First-principles data

## PaCuPO (space group P4/nmm)
DFT (r2SCAN) results
Fermi-level DOS projected onto Pa 6d orbitals (per eV per Pa atom): 0.13
Fermi-level DOS projected onto Pa 5f orbitals (per eV per Pa atom): 1.61
Fermi-level DOS projected onto Cu 3d orbitals (per eV per Cu atom): 0.036
Fermi-level DOS projected onto P 3p orbitals (per eV per P atom): 0.055
Fermi-level DOS projected onto O 2p orbitals (per eV per O atom): 0.020